Computed values

Compound; Symmetry; System; Method; Remark; Energy relative to the Cm order [meV/atom]
SnSr2Ba2S5; P1; P1 atomic arrangement with 56% mixed pairs; ωB97X; doubtful: it includes the strain energy of another functional's geometry; -17.48